DFT results

| crystal | symmetry | method | calculated band gap [eV] | expt. |
|---|---|---|---|---|
| nickelous sulfate | Pnma | r2SCAN+U | 3.87 | - |
| CsCe(BN2)(CN2) | P-1 | r2SCAN meta-GGA | 1.47 | - |
| SnGeS4 | I-4 | HSE06 hybrid DFT | 3.40 | - |
| thiospinel Ni2CoS4 | Fd-3m | HSE06 hybrid DFT | 0.00 | band gap 0 eV (spinel, metallic, no gap) |
| In2NpBr4F2 | C2/m | HSE06 hybrid DFT | 2.36 | - |
| AgCe2Cs3Se6 | C2/m | HSE06 hybrid DFT | 1.53 | - |
| Ga2SbS4 | P4/nnc | HSE06 hybrid DFT | 2.99 | - |
| BInNa2S4 | I-4 | HSE06 hybrid DFT | 3.60 | - |